Calculated properties

Ca4Bi2Se (space group Fd-3m, #227) by r²SCAN → cell volume 2173 Å³, number of atoms in the cell 56, volume per atom 38.80 Å³
Cu2ZnTiS4 (space group P-42m) by HSE → cell volume 153.9 Å³, number of formula units Z 1
TaV2Si6 (space group C222, #21) by PET-OMAD-S (machine-learned potential) → cell volume (Z = 2) 236.4 Å³, volume per atom 13.13 Å³
Hf4InSn (space group Cmmm, #65) by r²SCAN → cell volume 260.6 Å³, number of atoms in the cell 12
AcWN3 (space group R3m) by r²SCAN → cell volume (hexagonal axes) 204.0 Å³, number of formula units Z 3
Ca3La2Ge5 (space group Cmcm, #63) by r²SCAN → cell volume (Z = 4) 1027 Å³
Cs2KGaF6 (space group Fm-3m, #225) by r²SCAN → cell volume 723.7 Å³, number of formula units Z 4, volume per atom 18.09 Å³
ZrSnO4 (space group Cmmm, #65) by r2SCAN+rVV10 → cell volume 149.4 Å³, number of formula units Z 2
β-pyrochlore CsW2O6 by GGA-PBEsol → cell volume (72 atoms) 1101 Å³
ZrNb2N3 (space group P-3m1) by rev-vdW-DF2 → cell volume 67.49 Å³, number of formula units Z 1, volume per atom 11.25 Å³
V2NbIr3 (space group P4/mmm) by GGA-PBEsol → cell volume (Z = 1) 84.78 Å³
HfSnO4 (space group C2/m) by PET-OMat-S (machine-learned potential) → cell volume 340.6 Å³, number of atoms in the cell 24